Computed values

| crystal | symmetry | theory | result |
|---|---|---|---|
| BaSr2O3 | Immm | DFT (PBEsol) | unit-cell volume (Z = 2) 218.0 Å³ |
| SiGe3O8 | C2 | MACE-MPA-0 (machine-learned potential) | unit-cell volume 382.3 Å³; number of formula units Z 2 |
| Ta2TiNb12 | I4/m, #87 | HSE03 | unit-cell volume (Z = 2) 534.4 Å³; volume per atom 17.81 Å³ |
| calcium selenate | P2/c, #13 | r2SCAN meta-GGA | unit-cell volume 143.0 Å³; number of formula units Z 2 |
| Pt2Pd3Ge2Si3 | P3m1, #156 | r2SCAN meta-GGA | unit-cell volume (10 atoms) 168.9 Å³ |
| Ta2Ru2RhCo3 | C2/m, #12 | DFT (PBEsol) | unit-cell volume 209.1 Å³; number of formula units Z 2; volume per atom 13.07 Å³ |
| ZnInSnN3 | Cc, #9 | PET-OMAD-S (machine-learned potential) | unit-cell volume 338.7 Å³; number of atoms in the cell 24 |
| Ca7Mg | I4/mmm, #139 | r2SCAN meta-GGA | unit-cell volume 638.1 Å³; number of atoms in the cell 16 |
| InAlPAs | R3m | optB86b-vdW | unit-cell volume (hexagonal axes) 294.4 Å³; number of formula units Z 3; volume per atom 24.53 Å³ |
| ZrSnTi2Te8 | C2/m, #12 | DFT-LDA | unit-cell volume 674.1 Å³; number of formula units Z 2 |
| MgSnSe3 | R-3 | r2SCAN meta-GGA | unit-cell volume (hexagonal axes) 739.3 Å³; number of formula units Z 6; volume per atom 24.64 Å³ |
| LiCo3S8 | R-3, #148 | r2SCAN meta-GGA | unit-cell volume (hexagonal axes, 36 atoms) 524.2 Å³ |
| ScSbO4 | I41md | r2SCAN meta-GGA | unit-cell volume (24 atoms) 284.4 Å³ |
| BaPdGaGe2 | Fmm2, #42 | PET-OMAD-S (machine-learned potential) | unit-cell volume 425.5 Å³; number of formula units Z 4 |
| Cs8Co3FeW3ReN14 | P1, #1 | r2SCAN meta-GGA | unit-cell volume 634.8 Å³; number of atoms in the cell 30 |
| Pb2Sn2S3Te | Pmmm, #47 | PET-OMat-S (machine-learned potential) | unit-cell volume 225.8 Å³; number of formula units Z 1 |
| ScMg3Al4B16 | P6/mmm, #191 | r2SCAN meta-GGA | unit-cell volume 214.6 Å³; number of atoms in the cell 24 |
| A15 V3Al | - | SevenNet-l3i5 (machine-learned potential) | unit-cell volume 111.2 Å³; number of formula units Z 2; volume per atom 13.89 Å³ |
| ZnGa4 | R-3m | r2SCAN+rVV10 | unit-cell volume (hexagonal axes, Z = 3) 252.4 Å³ |
| K2Sc2PaS6 | C2/m | r2SCAN+rVV10 | unit-cell volume (Z = 2) 571.3 Å³ |
| lithium tantalate | Cmcm, #63 | AM05 | unit-cell volume 284.7 Å³; number of atoms in the cell 20 |
| CaMg4La | F-43m | DFT (PBEsol) | unit-cell volume 658.5 Å³; number of atoms in the cell 24; volume per atom 27.44 Å³ |
| Pt4Ni | C2/m, #12 | EAM (force field) | unit-cell volume (10 atoms) 141.8 Å³ |
| CaZn2CdO4 | Pm, #6 | DFT (PBEsol) | unit-cell volume 109.0 Å³; number of formula units Z 1; volume per atom 13.62 Å³ |